Computed values

Task: estimate the r2SCAN meta-GGA result for hexagonal Ca6LaPt3 [P6_3mc, hexagonal].
Answer: width of the hyperbolic range of photon energy 0.00 eV, chroma C* 23, lightness L* 84, redness a* -8, yellowness b* 21 and least plasma energy over polarisations 1.75 eV

Q: What does r2SCAN meta-GGA give for orthorhombic AuO [Pbcn, orthorhombic]?
A: The energy of formation is -0.11 eV per atom.

Task: estimate the r2SCAN + spin-orbit coupling result for tetragonal Rb2PdI2Br4 [I4/mmm, tetragonal] (remark: The undoped crystal's own electrons and holes change the coefficient by 10 μV/K or more up to 10¹⁸ per cm³ at 300 K, up to 10¹⁹ at 600 K and up to 10²⁰ at 900 K, and the second set's often at heavier doping and lower temperature too. Those values, of which some even have their sign reversed, hang on the gap, and on giving electrons and holes the same relaxation time. r2SCAN usually makes a gap too narrow. HSE06 gives these bands a gap of 0.85 eV).
Answer: undoped conductivity over relaxation time (a, 300 K) 0.0022 ×10¹⁸ per Ω m s, undoped conductivity over relaxation time (a, 600 K) 0.097 ×10¹⁸ per Ω m s, undoped conductivity over relaxation time (a, 900 K) 0.42 ×10¹⁸ per Ω m s, undoped conductivity over relaxation time (c, 300 K) 0.025 ×10¹⁸ per Ω m s, undoped conductivity over relaxation time (c, 600 K) 1.3 ×10¹⁸ per Ω m s and undoped conductivity over relaxation time (c, 900 K) 6.8 ×10¹⁸ per Ω m s

Task: estimate the r2SCAN meta-GGA result for alpha-copper molybdate.
Answer: net moment 0.06 μB per atom